RhTlRb2F6 in Fm-3m | r2SCAN | band gap E_g neglecting spin-orbit coupling (r2SCAN) 2.57 eV
Zr2RhZn in Amm2 | r2SCAN | reflectance at a wavelength of 450 nm 47 % | reflectance at a wavelength of 550 nm 55 % | reflectance at a wavelength of 633 nm 59 % | reflectance at a wavelength of 650 nm 60 %
SnHfRh2 in I4/mmm | r2SCAN | bulk modulus K 197 GPa
Pd3SmS4 in Pm-3n | r2SCAN (remark: metallic, and in good metals electrons carry most of the heat) | K/μ 3.55 | longitudinal speed of sound 4.89 km/s | transverse elastic wave velocity v_t 2.21 km/s | average acoustic velocity 2.50 km/s | Debye temperature θ_D 279 K | minimum phonon thermal conductivity 0.73 W/m·K
AgSbS3 in R-3 | r2SCAN+rVV10 | K/μ 2.49 | longitudinal speed of sound 3.78 km/s | transverse elastic wave velocity v_t 1.94 km/s | average acoustic velocity 2.17 km/s | Debye temperature θ_D 231 K | minimum phonon thermal conductivity 0.54 W/m·K
V2Bi4O11 in P-1, substitutional Si impurity at the vanadium site | r2SCAN with HSE06 band edges (remark: further charges may be stable) | zero-phonon line energy E_ZPL for capture of an electron by the defect with charge 0 2.55 eV | reorganization energy for electron capture by the q = 0 defect 1.34 eV | average phonon energy for electron capture in charge state 0 53 meV | lower-bound Huang-Rhys factor for capture of an electron by the defect with charge 0 25.1 | classical barrier for nonradiative electron capture in the 0 charge state 0.27 eV | vertical emission energy for radiative electron capture by the 0 state 1.21 eV
IrS2 in Pnma | r2SCAN | bulk modulus K 138 GPa
SnPtSm in P-62m | r2SCAN | cell volume per atom 22.4 Å3/atom